DFT results

InSe3 (space group P1, #1)
functional: DFT (r2SCAN)
hole polaron binding energy (Fröhlich model): 20 meV
Fröhlich polaron binding energy Ep (electron): 10 meV

chalcopyrite zinc tin phosphide (space group I-42d, #122)
functional: DFT (r2SCAN)
hole polaron binding energy (Fröhlich model): 8 meV
Fröhlich polaron binding energy Ep (electron): 4 meV

CuBSeS (space group Cc)
functional: DFT (r2SCAN)
hole polaron binding energy (Fröhlich model): 10 meV
Fröhlich polaron binding energy Ep (electron): 9 meV

Zn2SnSiAs4 (space group I-4, #82)
functional: DFT (r2SCAN)
hole polaron binding energy (Fröhlich model): 5 meV
Fröhlich polaron binding energy Ep (electron): 2 meV

monoclinic HfO2 (space group P21/c)
functional: DFT (r2SCAN)
hole polaron binding energy (Fröhlich model): 295 meV
Fröhlich polaron binding energy Ep (electron): 220 meV